Simulation summary

YBi2O4Cl (P4/mmm) was studied in r²SCAN, where its highest lattice vibrational frequency equals 591 cm^-1, its frequency of the highest longitudinal optical (LO) mode at the Γ point equals 554 cm^-1, its mean phonon frequency equals 264 cm^-1, its Debye temperature from the mean phonon frequency equals 506 K, its largest gap in the vibrational density of states (VDOS) equals 0 cm^-1 and its vibrational energy at 0 K equals 49.0 meV per atom.
Within r²SCAN, Rh5Zn2Al (I4/mmm, #139) is found to have a ρ × λ (worst axis) of 12.9 ×10⁻¹⁶ Ω m².
Cd3BeS2Te2 (Pmm2, #25) was studied in PBEsol, where its ΔEf equals -0.45 eV atom⁻¹.
Rb3TlCl4 (I4/mmm, #139) was studied in PET-OMat-S (machine-learned potential) (remark: without LO-TO splitting), where its maximum zone-center phonon frequency (no LO-TO splitting) equals 117 cm^-1.
Within r²SCAN, MgIrPdSn (F-43m, #216) is found to have a real part of the dielectric function at 633 nm of -3.2 and an imaginary part of the dielectric function at 633 nm of 8.9.
HgZnTe2 (I-42d, #122) (temp. 300 K) was studied in r2SCAN+rVV10, where its lattice thermal conductivity along the a axis equals 1.0 W/mK, its κL,b equals 1.0 W/mK and its c-axis lattice thermal conductivity equals 1.1 W/mK.
YAgSeS (Cmm2, #35) was studied in r2SCAN shifted to the HSE06 gap, where its long-wavelength refractive index equals 2.66, its high-frequency dielectric constant equals 7.09, its n(589 nm) equals 2.93, its Δn(λ → ∞) equals 0.089, its birefringence (λ = 589 nm) equals 0.062 and its optical absorption edge at 1 μm⁻¹ (direct transitions only) equals 2.49 eV.
Within HSE06, C5H10N2F2 (C2/c) is found to have a computed bandgap of 6.80 eV.